Crystal; Space group; System; Theory; Remark; Result
tetragonal scheelite BiVO4; I41/a; conduction electrons; r2SCAN+SOC; -; "Seebeck coefficient (1e+18 cm⁻³ doping, 900 K) -780 μV/K; Seebeck coefficient (1e+19 cm⁻³ doping, 900 K) -582 μV/K; Seebeck coefficient (1e+20 cm⁻³ doping, 900 K) -384 μV/K; Seebeck coefficient (1e+21 cm⁻³ doping, 900 K) -187 μV/K"
Ba5Nb2O9(O2); C2/c; hole transport; r2SCAN+SOC; -; "Seebeck coefficient (1e+18 cm⁻³ doping, 900 K) 726 μV/K; Seebeck coefficient (1e+19 cm⁻³ doping, 900 K) 528 μV/K; Seebeck coefficient (1e+20 cm⁻³ doping, 900 K) 329 μV/K; Seebeck coefficient (1e+21 cm⁻³ doping, 900 K) 122 μV/K"
SrCaO2; P4/mmm; holes; r2SCAN+SOC; -; "Seebeck coefficient (1e+18 cm⁻³ doping, 900 K) 889 μV/K; Seebeck coefficient (1e+19 cm⁻³ doping, 900 K) 691 μV/K; Seebeck coefficient (1e+20 cm⁻³ doping, 900 K) 493 μV/K; Seebeck coefficient (1e+21 cm⁻³ doping, 900 K) 299 μV/K"
Ba2PtO3; Immm; hole transport; HSE06+SOC; -; "Seebeck coefficient (1e+18 cm⁻³ doping, 900 K) 758 μV/K; Seebeck coefficient (1e+19 cm⁻³ doping, 900 K) 560 μV/K; Seebeck coefficient (1e+20 cm⁻³ doping, 900 K) 362 μV/K; Seebeck coefficient (1e+21 cm⁻³ doping, 900 K) 171 μV/K"
CdBeTe2; Cm; conduction electrons; HSE06+SOC; -; "Seebeck coefficient (1e+18 cm⁻³ doping, 900 K) -682 μV/K; Seebeck coefficient (1e+19 cm⁻³ doping, 900 K) -484 μV/K; Seebeck coefficient (1e+20 cm⁻³ doping, 900 K) -296 μV/K; Seebeck coefficient (1e+21 cm⁻³ doping, 900 K) -133 μV/K"
wolframite-type InVO4; P2/c; hole transport; r2SCAN+SOC; -; "Seebeck coefficient (1e+18 cm⁻³ doping, 900 K) 798 μV/K; Seebeck coefficient (1e+19 cm⁻³ doping, 900 K) 600 μV/K; Seebeck coefficient (1e+20 cm⁻³ doping, 900 K) 403 μV/K; Seebeck coefficient (1e+21 cm⁻³ doping, 900 K) 213 μV/K"
YAgO2; P63/mmc; electrons; HSE06+SOC; -; "Seebeck coefficient (1e+18 cm⁻³ doping, 900 K) -589 μV/K; Seebeck coefficient (1e+19 cm⁻³ doping, 900 K) -391 μV/K; Seebeck coefficient (1e+20 cm⁻³ doping, 900 K) -202 μV/K"
SrTiGeO5; P21/c; holes; HSE06+SOC; -; "Seebeck coefficient (1e+18 cm⁻³ doping, 900 K) 833 μV/K; Seebeck coefficient (1e+19 cm⁻³ doping, 900 K) 634 μV/K; Seebeck coefficient (1e+20 cm⁻³ doping, 900 K) 436 μV/K; Seebeck coefficient (1e+21 cm⁻³ doping, 900 K) 237 μV/K"
fergusonite YNbO4; C2/c; hole transport; HSE06+SOC; -; "Seebeck coefficient (1e+18 cm⁻³ doping, 900 K) 799 μV/K; Seebeck coefficient (1e+19 cm⁻³ doping, 900 K) 601 μV/K; Seebeck coefficient (1e+20 cm⁻³ doping, 900 K) 404 μV/K; Seebeck coefficient (1e+21 cm⁻³ doping, 900 K) 218 μV/K"
Cd2P2O7; P-1; hole transport; r2SCAN+SOC; -; "Seebeck coefficient (1e+18 cm⁻³ doping, 900 K) 794 μV/K; Seebeck coefficient (1e+19 cm⁻³ doping, 900 K) 596 μV/K; Seebeck coefficient (1e+20 cm⁻³ doping, 900 K) 398 μV/K; Seebeck coefficient (1e+21 cm⁻³ doping, 900 K) 202 μV/K"
Sr2MgAsP; Cmc21; holes; HSE06+SOC; -; "Seebeck coefficient (1e+18 cm⁻³ doping, 900 K) 655 μV/K; Seebeck coefficient (1e+19 cm⁻³ doping, 900 K) 458 μV/K; Seebeck coefficient (1e+20 cm⁻³ doping, 900 K) 268 μV/K; Seebeck coefficient (1e+21 cm⁻³ doping, 900 K) 120 μV/K"
RbZn(HSeO3)2Br; P2/c; conduction electrons; r2SCAN+SOC; -; "Seebeck coefficient (1e+18 cm⁻³ doping, 900 K) -720 μV/K; Seebeck coefficient (1e+19 cm⁻³ doping, 900 K) -522 μV/K; Seebeck coefficient (1e+20 cm⁻³ doping, 900 K) -328 μV/K; Seebeck coefficient (1e+21 cm⁻³ doping, 900 K) -152 μV/K"
K3AuSe2; R-3c; hole transport; r2SCAN+SOC; The holes are so heavy that they may hop rather than move in bands, which the calculation assumes; "Seebeck coefficient (1e+18 cm⁻³ doping, 900 K) 800 μV/K; Seebeck coefficient (1e+19 cm⁻³ doping, 900 K) 602 μV/K; Seebeck coefficient (1e+20 cm⁻³ doping, 900 K) 403 μV/K; Seebeck coefficient (1e+21 cm⁻³ doping, 900 K) 202 μV/K"
Ba4Te3Se; Cmmm; electrons; HSE06+SOC; -; "Seebeck coefficient (1e+18 cm⁻³ doping, 900 K) -631 μV/K; Seebeck coefficient (1e+19 cm⁻³ doping, 900 K) -434 μV/K; Seebeck coefficient (1e+20 cm⁻³ doping, 900 K) -241 μV/K; Seebeck coefficient (1e+21 cm⁻³ doping, 900 K) -86 μV/K"
glaserite-type K3Na(SeO4)2; P-3m1; electrons; r2SCAN+SOC; -; "Seebeck coefficient (1e+18 cm⁻³ doping, 900 K) -564 μV/K; Seebeck coefficient (1e+19 cm⁻³ doping, 900 K) -367 μV/K; Seebeck coefficient (1e+20 cm⁻³ doping, 900 K) -181 μV/K"
LiNb3O8; Cmcm; holes; HSE06+SOC; The holes are so heavy that they may hop rather than move in bands, which the calculation assumes; "Seebeck coefficient (1e+18 cm⁻³ doping, 900 K) 819 μV/K; Seebeck coefficient (1e+19 cm⁻³ doping, 900 K) 620 μV/K; Seebeck coefficient (1e+20 cm⁻³ doping, 900 K) 422 μV/K; Seebeck coefficient (1e+21 cm⁻³ doping, 900 K) 223 μV/K"
AgCu2SbSe4; I-42m; electrons; r2SCAN+SOC; The undoped crystal's own electrons and holes change the coefficient by 10 μV/K or more up to 10²⁰ per cm³ at 300 K, up to 10²⁰ at 600 K and up to 10²¹ at 900 K, and the second set's often at heavier doping and lower temperature too. Those values, of which some even have their sign reversed, hang on the overlap, and on giving electrons and holes the same relaxation time. r2SCAN can close a real gap; "Seebeck coefficient (1e+18 cm⁻³ doping, 900 K) 29 μV/K; Seebeck coefficient (1e+19 cm⁻³ doping, 900 K) 26 μV/K; Seebeck coefficient (1e+20 cm⁻³ doping, 900 K) -9 μV/K; Seebeck coefficient (1e+21 cm⁻³ doping, 900 K) -81 μV/K"
Ba2YAg5S6; C2/m; electrons; HSE06+SOC; -; "Seebeck coefficient (1e+18 cm⁻³ doping, 900 K) -591 μV/K; Seebeck coefficient (1e+19 cm⁻³ doping, 900 K) -394 μV/K; Seebeck coefficient (1e+20 cm⁻³ doping, 900 K) -206 μV/K; Seebeck coefficient (1e+21 cm⁻³ doping, 900 K) -55 μV/K"
InGaAlSb3; Imm2; hole transport; HSE06+SOC; -; "Seebeck coefficient (1e+18 cm⁻³ doping, 900 K) 470 μV/K; Seebeck coefficient (1e+19 cm⁻³ doping, 900 K) 367 μV/K; Seebeck coefficient (1e+20 cm⁻³ doping, 900 K) 188 μV/K"
3R-MoSeS; R3m; conduction electrons; HSE06+SOC; -; "Seebeck coefficient (1e+18 cm⁻³ doping, 900 K) -768 μV/K; Seebeck coefficient (1e+19 cm⁻³ doping, 900 K) -574 μV/K; Seebeck coefficient (1e+20 cm⁻³ doping, 900 K) -376 μV/K; Seebeck coefficient (1e+21 cm⁻³ doping, 900 K) -187 μV/K"
ZnGa2O4 spinel; -; hole transport; r2SCAN+SOC; -; "Seebeck coefficient (1e+18 cm⁻³ doping, 900 K) 898 μV/K; Seebeck coefficient (1e+19 cm⁻³ doping, 900 K) 700 μV/K; Seebeck coefficient (1e+20 cm⁻³ doping, 900 K) 502 μV/K; Seebeck coefficient (1e+21 cm⁻³ doping, 900 K) 304 μV/K"
Sr4CaF10; I4/m; conduction electrons; HSE06+SOC; -; "Seebeck coefficient (1e+18 cm⁻³ doping, 900 K) -554 μV/K; Seebeck coefficient (1e+19 cm⁻³ doping, 900 K) -357 μV/K; Seebeck coefficient (1e+20 cm⁻³ doping, 900 K) -172 μV/K"
Ba5P4; Cmce; conduction electrons; HSE06+SOC; -; "Seebeck coefficient (1e+18 cm⁻³ doping, 900 K) -777 μV/K; Seebeck coefficient (1e+19 cm⁻³ doping, 900 K) -585 μV/K; Seebeck coefficient (1e+20 cm⁻³ doping, 900 K) -386 μV/K; Seebeck coefficient (1e+21 cm⁻³ doping, 900 K) -185 μV/K"
SrCaGe; Pnma; hole transport; r2SCAN+SOC; The undoped crystal's own electrons and holes change the coefficient by 10 μV/K or more up to 10¹⁸ per cm³ at 600 K and up to 10¹⁹ at 900 K, and the second set's often at heavier doping and lower temperature too. Those values, of which some even have their sign reversed, hang on the gap, and on giving electrons and holes the same relaxation time. r2SCAN usually makes a gap too narrow; "Seebeck coefficient (1e+18 cm⁻³ doping, 900 K) -129 μV/K; Seebeck coefficient (1e+19 cm⁻³ doping, 900 K) 442 μV/K; Seebeck coefficient (1e+20 cm⁻³ doping, 900 K) 325 μV/K; Seebeck coefficient (1e+21 cm⁻³ doping, 900 K) 145 μV/K"